Calculated properties

According to r2SCAN+U, Sr2CrNbO6 [Fm-3m] has an energy above the convex hull of 0.0 meV atom⁻¹ and a mass density of 5.63 g cm⁻³. At the r2SCAN+rVV10 level, Rb3AlBi2 [Ibam] shows an energy above the convex hull of 4 meV atom⁻¹, a cohesive energy of the solid of 2.33 eV per atom, a mass density of 4.55 g cm⁻³ and a DFT+SOC formation energy of -0.432 eV per atom. At the r2SCAN+rVV10 level, Rb4EuBr6 [R-3c] shows an energy above the convex hull of 9 meV atom⁻¹, a cohesive energy of the solid of 3.41 eV per atom and a mass density of 3.92 g cm⁻³. According to r2SCAN+U, Ba3MgPu2O9 [P-3m1] has an energy above the convex hull of 0.0 meV atom⁻¹ and a mass density of 7.69 g cm⁻³. According to DFT (r2SCAN), KRhTeO6 [P312] has an energy above the convex hull of 48 meV atom⁻¹, a cohesive energy of the solid of 3.96 eV per atom, a mass density of 4.35 g cm⁻³ and a DFT+SOC formation energy of -1.111 eV per atom. At the r2SCAN+U level, NaLiTi2O4 [P1] shows an energy above the convex hull of 29 meV atom⁻¹ and a mass density of 3.81 g cm⁻³. At the r2SCAN+rVV10 level, KTl2CuCl5 [Ibam] shows an energy above the convex hull of 27 meV atom⁻¹, a cohesive energy of the solid of 3.12 eV per atom, a mass density of 4.76 g cm⁻³ and a DFT+SOC formation energy of -1.266 eV per atom. At the DFT (r2SCAN) level, TlCrPuO6 [P-31c] shows an energy above the convex hull of 176 meV atom⁻¹, a cohesive energy of the solid of 4.90 eV per atom, a mass density of 8.65 g cm⁻³ and a DFT+SOC formation energy of -2.043 eV per atom. According to r2SCAN+rVV10, Rb2Ce2MgS6 [C2/m] has an energy above the convex hull of 61 meV atom⁻¹, a cohesive energy of the solid of 4.61 eV per atom and a mass density of 3.48 g cm⁻³. At the r2SCAN+rVV10 level, SrSbS3 [C2/m] shows an energy above the convex hull of 155 meV atom⁻¹, a cohesive energy of the solid of 3.85 eV per atom, a mass density of 3.77 g cm⁻³ and a DFT+SOC formation energy of -1.047 eV per atom. According to r2SCAN+rVV10, SrYCuSe3 [P21/m] has an energy above the convex hull of 21 meV atom⁻¹, a cohesive energy of the solid of 4.88 eV per atom and a mass density of 5.27 g cm⁻³. At the DFT (r2SCAN) level, K4RhIr3Se8 [R-3m] shows an energy above the convex hull of 4 meV atom⁻¹, a cohesive energy of the solid of 3.95 eV per atom, a mass density of 6.66 g cm⁻³ and a DFT+SOC formation energy of -0.791 eV per atom.